Computed values

Calculations on Sr2MnMoO6 (I4/m) with PET-OMat-S (machine-learned potential) yield a unit cell volume of 264.3 Å³ and a number of atoms in the cell of 20.